{"compound": "VSb₃O₇", "space_group": "P1̄", "method": "r2SCAN+rVV10", "total magnetic moment [μB/formula unit]": 0.00}
{"compound": "Sc₂MgTl", "space_group": "Fm3̄m", "method": "PBEsol", "total magnetic moment [μB/formula unit]": 0.00}
{"compound": "AgZnInSe3", "space_group": "Cc", "method": "r2SCAN+rVV10", "total magnetic moment [μB/formula unit]": 0.00}
{"compound": "Ir₂In₅", "space_group": "C2/c", "method": "r2SCAN", "total magnetic moment [μB/formula unit]": 0.00}